DFT results

Ba5CaTe6 in C2/m | hybrid DFT (HSE06) | computed E$_{g}$ (direct) 2.69 eV | computed fundamental gap including spin–orbit effects 1.98 eV | computed direct gap E$_{g}$,dir with spin-orbit coupling included 2.47 eV
KNdS2 in R-3m | GW (G0W0 from r2SCAN) (remark: 4f levels left out) | computed E$_{g}$ (direct) 4.41 eV | Z factor at the valence band edge 0.77 | QP renormalization factor Z$_{CBM}$ 0.81
W$_{2}$TeSe$_{2}$S in P3m1, No. 156 | hybrid DFT (HSE06) | computed E$_{g}$ (direct) 1.89 eV | computed fundamental gap including spin–orbit effects 1.04 eV
Lu$_{2}$WO$_{6}$ in P2/c, No. 13 | hybrid DFT (HSE06) | computed E$_{g}$ (direct) 4.75 eV
Si2H6Se in P43212 | r2SCAN+rVV10 | computed E$_{g}$ (direct) 4.20 eV
C$_{13}$H$_{14}$O$_{5}$ in P2$_{1}$, No. 4 | r2SCAN+rVV10 | computed E$_{g}$ (direct) 4.52 eV
MgCdTi$_{2}$O$_{6}$ in R3, No. 146 | hybrid DFT (HSE06) | computed E$_{g}$ (direct) 5.00 eV | computed fundamental gap including spin–orbit effects 4.83 eV
Rb$_{3}$La$_{3}$NpS$_{8}$ in R-3m, No. 166 | r2SCAN+rVV10 | computed E$_{g}$ (direct) 1.12 eV | computed fundamental gap including spin–orbit effects 1.31 eV
Na2MgSi in P63/mmc | DFT (r2SCAN) | computed E$_{g}$ (direct) 0.52 eV
wolframite InTaO4 in P2/c | hybrid DFT (HSE06) | computed E$_{g}$ (direct) 5.53 eV
ZrI$_{2}$ in P-1, No. 2 | hybrid DFT (HSE06) | computed E$_{g}$ (direct) 1.09 eV | computed fundamental gap including spin–orbit effects 1.06 eV [observed: ZrI2 (α (β-MoTe2 type), P21/m): band gap = 0.1 eV (approximate, electrical)]
KPrTe2 in R-3m | hybrid DFT (HSE06) (remark: 4f levels left out) | computed E$_{g}$ (direct) 2.66 eV | computed fundamental gap including spin–orbit effects 1.58 eV | computed direct gap E$_{g}$,dir with spin-orbit coupling included 2.46 eV